DFT results

Calculations on amorphous Ag22In7Se71 with r²SCAN+rVV10 (remark: a learned potential made the glass) yield a density d of 5.71 g/cc.
Calculations on ordered Ba0.5Sr0.5V2N4 (P-31m) with r²SCAN yield a ρ$_{calc}$ of 4.35 g/cc, an energy relative to the most stable decomposition products of -34 meV per atom and a cohesive energy per atom of 5.54 eV/atom.
With r²SCAN, we obtain for FeC$_3$ (Immm, orthorhombic) a ρ$_{calc}$ of 4.10 g/cc, an energy relative to the most stable decomposition products of 194 meV per atom, a cohesive energy per atom of 6.68 eV/atom and a density of states at the Fermi level of 0.26 per eV per atom.
With r²SCAN+rVV10, we obtain for NbHfSe$_2$Te$_2$ (P$\bar{3}$m1, trigonal) a ρ$_{calc}$ of 7.229 g/cc, an average nearest-neighbour interatomic distance of 2.734 angstrom, a lattice parameter a of 3.720 angstrom, a c-axis lattice parameter of 13.12 angstrom and a Nb-site bond length averaged over the 6 nearest neighbours of 2.805 angstrom.
With r²SCAN, we obtain for Mn4Fe3Co8Ge (Pm-3m) a ρ$_{calc}$ of 8.40 g/cc, an energy relative to the most stable decomposition products of 24 meV per atom, a cohesive energy per atom of 4.49 eV/atom and a density of states at the Fermi level of 0.34 per eV per atom.
Calculations on Si$_{0.74}$Y$_{0.26}$O$_x$ glass with a learned potential yield a volumetric mass density of 2.941 g/cc, an atomic number density of 68.88 atoms/nm³ and an average coordination number of the cations of 4.582.
Calculations on GaCoMn (I4mm, tetragonal) with r²SCAN yield a ρ$_{calc}$ of 7.94 g/cc, an energy relative to the most stable decomposition products of -6 meV per atom, a cohesive energy per atom of 3.85 eV/atom and a density of states at the Fermi level of 0.17 per eV per atom.
With r²SCAN+U, we obtain for NiHfBr6 (R3) a ρ$_{calc}$ of 4.90 g/cc and an energy relative to the most stable decomposition products of 1 meV per atom.
With r²SCAN+rVV10, we obtain for germanium(II) sulfide (P2$_1$/m, monoclinic) a ρ$_{calc}$ of 4.16 g/cc, an energy relative to the most stable decomposition products of 32 meV per atom and a cohesive energy per atom of 3.82 eV/atom. Experimentally, GeS (Pnma) has a cohesive energy of 715 kJ/mol (heats of formation). Experimentally, GeS (amorphous) has a density of 3.31 g/cm³ (freshly precipitated powder).
Calculations on Nb$_4$InO$_5$F (P4/mmm, tetragonal) with r²SCAN yield a ρ$_{calc}$ of 6.59 g/cc, an energy relative to the most stable decomposition products of 74 meV per atom, a cohesive energy per atom of 6.21 eV/atom and a density of states at the Fermi level of 0.18 per eV per atom.
With r²SCAN, we obtain for Pd$_6$CrTe$_2$ (I4mm, tetragonal) a ρ$_{calc}$ of 9.51 g/cc, an energy relative to the most stable decomposition products of 25 meV per atom, a cohesive energy per atom of 3.89 eV/atom and a density of states at the Fermi level of 0.77 per eV per atom.
With r²SCAN, we obtain for In4AsP3 (Amm2) a ρ$_{calc}$ of 4.93 g/cc, an energy relative to the most stable decomposition products of 5 meV per atom and a cohesive energy per atom of 3.20 eV/atom.
Calculations on amorphous Co62B28Si10 with r²SCAN (remark: a learned potential made the glass) yield a density d of 7.63 g/cc.
With r²SCAN, we obtain for Ta$_6$Be$_2$MgO$_{11}$ (P$\bar{3}$m1, trigonal) a ρ$_{calc}$ of 10.07 g/cc, an energy relative to the most stable decomposition products of 94 meV per atom and a cohesive energy per atom of 6.95 eV/atom.
With r²SCAN, we obtain for MnCo (Pm-3m) a ρ$_{calc}$ of 8.20 g/cc and a density of states at the Fermi level of 0.72 per eV per atom.
With r²SCAN+rVV10, we obtain for AgCsSiTe$_3$ (Cmme, orthorhombic) a ρ$_{calc}$ of 4.85 g/cc, an energy relative to the most stable decomposition products of 68 meV per atom and a cohesive energy per atom of 3.14 eV/atom.
Calculations on InZn$_2$N (Pmc2$_1$, orthorhombic) with r²SCAN yield a ρ$_{calc}$ of 7.04 g/cc, an energy relative to the most stable decomposition products of 51 meV per atom, a cohesive energy per atom of 2.53 eV/atom and a density of states at the Fermi level of 0.16 per eV per atom.
With r²SCAN+U, we obtain for monoclinic beta-molybdic anhydride a ρ$_{calc}$ of 4.54 g/cc and an energy relative to the most stable decomposition products of -37 meV per atom. In the lab, MoO3 (orthorhombic, Pnma) shows a density of 4.692 g/cm³.
With r²SCAN+rVV10, we obtain for shandite Sn$_2$Rh$_3$S$_2$ (without spin polarization) a ρ$_{calc}$ of 8.26 g/cc, a cohesive energy per atom of 4.94 eV/atom and a density of states at the Fermi level of 0.755 per eV per atom. In experiments on Sn2Rh3S2 (trigonal, R-3m), the density is 8.243 g/cm³ (X-ray density).
Calculations on triiron tetraoxide (P2$_1$/m, monoclinic) with r²SCAN+U yield a ρ$_{calc}$ of 4.98 g/cc. Experiment gives Fe3O4 (inverse spinel, Fd-3m) a density of 5.2 g/cm³.
With r²SCAN, we obtain for Nb$_4$C$_5$ (P4/mmm, tetragonal) a ρ$_{calc}$ of 7.17 g/cc, an energy relative to the most stable decomposition products of 347 meV per atom, a cohesive energy per atom of 7.30 eV/atom and a density of states at the Fermi level of 0.31 per eV per atom.
Calculations on V$_2$Ga$_2$S$_5$ (R3m, rhombohedral) with r²SCAN yield a ρ$_{calc}$ of 3.79 g/cc, an energy relative to the most stable decomposition products of -3 meV per atom and a cohesive energy per atom of 4.37 eV/atom.
Calculations on AlB2-type CrB2 (P6/mmm) with r²SCAN yield a ρ$_{calc}$ of 5.21 g/cc, an energy relative to the most stable decomposition products of -12 meV per atom, a cohesive energy per atom of 5.64 eV/atom and a density of states at the Fermi level of 0.37 per eV per atom. Experimentally, CrB2 (P6/mmm) has a density of 5.22 g/cm³ (pycnometry).
Calculations on amorphous Ge21Se46S33 with r²SCAN+rVV10 (remark: a learned potential made the glass) yield a volumetric mass density of 3.436 g/cc, an elastic modulus of 11.334 GPa, an average coordination number of 2.420, a bond length averaged over all bonds of 2.295 angstrom and a formation energy E$_f$ of -0.122 eV/atom.
With r²SCAN+D4, we obtain for VNbSe$_6$ (P2$_1$/m, monoclinic) a ρ$_{calc}$ of 6.06 g/cc, an energy relative to the most stable decomposition products of 48 meV per atom and a density of states at the Fermi level of 0.28 per eV per atom.
With r²SCAN, we obtain for ThTe2 (Pnma) a ρ$_{calc}$ of 7.34 g/cc, an energy relative to the most stable decomposition products of -70 meV per atom and a cohesive energy per atom of 4.94 eV/atom.
Calculations on IrScCa$_2$O$_6$ (P2$_1$/c, monoclinic) with r²SCAN yield a ρ$_{calc}$ of 5.78 g/cc.
Calculations on InZr$_2$N MAX phase with r²SCAN yield a ρ$_{calc}$ of 7.40 g/cc, an energy relative to the most stable decomposition products of -18 meV per atom and a density of states at the Fermi level of 0.40 per eV per atom. As measured, it has a density of 7.53 g/cm³ (hexagonal, X-ray density).
With r²SCAN+rVV10, we obtain for TiPbO$_x$ glass (Ti:Pb = 92:8) (remark: a learned potential made the glass) a density d of 4.40 g/cc.
With r²SCAN, we obtain for Ag$_7$Sr$_2$Se$_6$ (P$\bar{3}$1m, trigonal) a ρ$_{calc}$ of 6.52 g/cc, an energy relative to the most stable decomposition products of 44 meV per atom, a cohesive energy per atom of 3.27 eV/atom and a density of states at the Fermi level of 0.58 per eV per atom.
Calculations on TiTaN2 (P63/mmc) with GGA-PBEsol yield a ρ$_{calc}$ of 10.79 g/cc, an energy relative to the most stable decomposition products of 49 meV per atom and a density of states at the Fermi level of 0.61 per eV per atom.
With r²SCAN, we obtain for RuGa$_2$O$_6$ (P2$_1$/c, monoclinic) a ρ$_{calc}$ of 5.62 g/cc, an energy relative to the most stable decomposition products of 62 meV per atom and a cohesive energy per atom of 4.72 eV/atom.